Calculated properties

LDA gives beta-BeO a conventional cell volume (8 atoms) of 56.38 Å³.